Simulation summary

Crystal  Symmetry  Case  Functional  Remark  Result  experiment
potassium indium sulfide KInS2  No. 5  -  GGA-PBEsol  -  harmonic mean of the directional hole effective masses 0.788 m_0  -
strontium gallium hydride SrGaH5  No. 62  -  r2SCAN meta-GGA  -  hull distance 24 meV atom⁻¹; E_coh 2.63 eV per atom; crystal density 3.06 g/cc  -
Sr2SmNbO6  P21/c  at 300 K  r2SCAN meta-GGA  -  lattice thermal conductivity along the a axis within a single 100 nm grain 1.9 W/(m·K); phonon thermal conductivity in the b direction inside one 100 nm grain 1.9 W/(m·K); lattice thermal conductivity along the c axis within a single 100 nm grain 1.8 W/(m·K)  -
La2YHfAs4  P2/m  -  r²SCAN+rVV10  -  incompressibility 89 GPa  -
calcium nickel oxide CaNi4O8  No. 166  -  r²SCAN+U  -  mean onsite force constant of the calcium atoms 115 N/m; mean onsite force constant of the nickel atoms 496 N/m; mean onsite force constant of the oxygen atoms 248 N/m  -
Ba3BAsS7  No. 62  -  r²SCAN+rVV10  -  vibrational contribution to the free energy at 50 K 40 meV atom⁻¹; vibrational contribution to the free energy at 100 K 35 meV atom⁻¹; vibrational contribution to the free energy at 200 K 15 meV atom⁻¹; vibrational contribution to the free energy at 298 K -15 meV atom⁻¹; vibrational contribution to the free energy at 600 K -148 meV atom⁻¹; vibrational contribution to the free energy at 1000 K -382 meV atom⁻¹  -
GaVI4  P2/m  -  r²SCAN+U+rVV10  -  iodine 5p band centre (filled states only, Fermi level at zero) -3.30 eV  -
monoclinic gallium(II) telluride  -  -  HSE06, corrected for spin-orbit coupling  -  calculated min. direct gap 1.92 eV  band gap = 1.66 eV (298 K)
stannite Cu2HgGeTe4  No. 121  -  PBE0  -  calculated energy band gap 1.01 eV  -
intermetallic Ba2Sr6RhPd  No. 225  -  r2SCAN meta-GGA  -  hull distance 42 meV atom⁻¹; E_coh 2.64 eV per atom; crystal density 3.68 g/cc  -
BaRh2Sb  R-3m  -  PET-OMat-S (machine-learned potential)  without LO-TO splitting  highest Γ-point phonon frequency 199 cm-1  -
LuSF  No. 166  -  r2SCAN meta-GGA  -  single-crystal elastic constant C11 165 GPa; single-crystal elastic constant C12 52.0 GPa; single-crystal elastic constant C13 48.9 GPa; single-crystal elastic constant C33 183 GPa; single-crystal elastic constant C44 30.4 GPa; single-crystal elastic constant C14 -12.3 GPa  -
Ti3B4  C2/m  Al substituting for B (3-fold site), 1 in 20  GGA-PBEsol  -  substitution energy 3.93 eV  -
titanium arsenide Ti4As5  No. 87  -  GGA-PBEsol  -  stiffness matrix element C33 253.0 GPa; stiffness matrix element C44 35.52 GPa; νH 0.268; longitudinal wave speed cL in a polycrystal 5.412 km/s; transverse acoustic velocity vT in polycrystalline form 3.049 km/s; Debye temperature from elastic constants 386.6 K  -
copper indium titanium sulfide CuInTiS3  No. 11  -  r2SCAN meta-GGA  -  electron DOS effective mass 1.5 m_0; effective density of states in the conduction band at room temperature 4.8e+19 per cm³; spacing of the two lowest CBs 0.10 eV; effective hole mass 0.62 m_0; hole density-of-states effective mass 0.89 m_0; Nv at room temperature 2.1e+19 per cm³  -
K2Pb3(CO3)3F2  No. 194  -  r²SCAN+rVV10  -  hull distance 2 meV atom⁻¹; E_coh 5.11 eV per atom; crystal density 5.51 g/cc; energy of formation including the spin-orbit interaction -1.809 eV per atom  -